Compound & Space group & Case & experimental value & Theory & Result \\
\hline
Pd1 Ta4 & I4/m & at 10 GPa & - & r2SCAN & a-axis lattice constant 7.071 Å; lattice parameter c 3.335 Å; ρ 16.54 g/cc; avg. NN distance r$_{NN}$ 2.777 Å; shortest bond length from Ta to its first coordination sphere 2.771 Å; longest Ta–neighbour distance in the first coordination sphere 3.335 Å \\
C1 Ge3 Si2 & Imm2 & - & - & r2SCAN & a-axis lattice constant 3.681 Å; unit-cell edge length b 11.12 Å; lattice parameter c 5.240 Å; ρ 4.430 g/cc; avg. NN distance r$_{NN}$ 2.141 Å; shortest bond length from Ge to its first coordination sphere 2.000 Å \\
MgCd2HgTe4 & Pm & at 6 GPa & - & HSE06 & a-axis lattice constant 7.624 Å; unit-cell edge length b 4.473 Å; lattice parameter c 7.630 Å; ρ 6.469 g/cc; avg. NN distance r$_{NN}$ 2.700 Å; shortest bond length from Hg to its first coordination sphere 2.719 Å \\
S1 Zr1 & P4/nmm & (110)-plane biaxial strain: +1.5% & unstrained S1 Zr1 (tetragonal, P4/nmm): a = 3.55, c = 6.31 Å & r2SCAN & a-axis lattice constant 3.617 Å; lattice parameter c 5.644 Å; ρ 5.546 g/cc; avg. NN distance r$_{NN}$ 2.613 Å; shortest bond length from S to its first coordination sphere 2.613 Å; longest S–neighbour distance in the first coordination sphere 2.942 Å \\
rock-salt TiN & Fm-3m & - & a = 4.244 Å & PBEsol & a-axis lattice constant 4.203 Å \\
fluorite-type YH$_2$ & - & - & a = 5.208 Å (fluorite, 298 K) & B3LYP & a-axis lattice constant 5.230 Å \\
Hf1 Mo1 S3 Te1 & P3m1 & at 1 GPa & - & r²SCAN+D3(BJ) & a-axis lattice constant 3.350 Å; lattice parameter c 12.81 Å; ρ 6.643 g/cc; avg. NN distance r$_{NN}$ 2.528 Å; shortest bond length from S to its first coordination sphere 2.445 Å; longest S–neighbour distance in the first coordination sphere 2.463 Å \\
fcc Pb & - & - & a = 4.95 Å (298 K, bulk) & revPBE & a-axis lattice constant 5.088 Å \\
Nb1 S1 Se5 Sn2 & P3m1 & at 3 GPa & - & r²SCAN+D3(BJ) & a-axis lattice constant 3.651 Å; lattice parameter c 17.56 Å; ρ 6.203 g/cc; avg. NN distance r$_{NN}$ 2.624 Å; shortest bond length from Nb to its first coordination sphere 2.620 Å; longest Nb–neighbour distance in the first coordination sphere 2.622 Å \\
rhombohedral double perovskite Ba$_2$BiTaO$_6$ & - & lithium substituting for bismuth (Li$_{Bi}$), 1 out of 4 & - & PBEsol & a-axis lattice constant 5.952 Å; lattice parameter c 14.51 Å; ⟨d⟩ from the doped site to its 6 NNs 2.240 Å; volume change per atom -4.423 % \\
As1 Ca1 Pt1 & Pmc2$_1$ & scandium substituting for calcium (Sc$_{Ca}$) (next to 4 As and 6 Pt), 1 out of 8 & - & r2SCAN & a-axis lattice constant 4.319 Å; unit-cell edge length b 8.633 Å; lattice parameter c 6.714 Å; ⟨d⟩ from the doped site to its 10 NNs 2.988 Å; volume change per atom -2.094 % \\
chalcopyrite CuBSe$_2$ & - & - & - & HSE06 & a-axis lattice constant 5.322 Å; lattice parameter c 9.578 Å; ρ 5.688 g/cc; avg. NN distance r$_{NN}$ 2.160 Å; shortest bond length from Se to its first coordination sphere 2.078 Å; longest Se–neighbour distance in the first coordination sphere 2.078 Å \\